{"compound": "In3AlSb4", "space_group": "Pm", "method": "MACE-MPA-0 (machine-learned potential)", "remark": "without LO-TO splitting", "ω_max(Γ) [1/cm]": 287}